Computed values

At the r2SCAN level, AsCaPd (Pnma) shows a width of hyperbolic range of 0.00 eV and a mean interband ε2 from 800 to 2500 nm of 16.

At the r2SCAN level, Rh3Ti4 (R-3) shows a width of hyperbolic range of 0.00 eV and a mean interband ε2 from 800 to 2500 nm of 61.

At the r2SCAN level, YAuSi (P-6m2) shows a width of hyperbolic range of 0.00 eV and a mean interband ε2 from 800 to 2500 nm of 20.

At the r2SCAN level, Ge4Ni2Sr3 (C2/m) shows a width of hyperbolic range of 0.66 eV and a mean interband ε2 from 800 to 2500 nm of 18.

At the r2SCAN level, Ag3GaMg2 (P2/m) shows a width of hyperbolic range of 0.00 eV and a mean interband ε2 from 800 to 2500 nm of 29.

According to r2SCAN, TiPd5Au6 (Cmmm) has a width of hyperbolic range of 0.00 eV and a mean interband ε2 from 800 to 2500 nm of 54.

According to r2SCAN, BaHg2Tl2 (P42/mnm) has a width of hyperbolic range of 0.00 eV and a mean interband ε2 from 800 to 2500 nm of 45.

At the r2SCAN level, Al2Cu2Pt2ScTi (P-4m2) shows a width of hyperbolic range of 0.00 eV and a mean interband ε2 from 800 to 2500 nm of 22.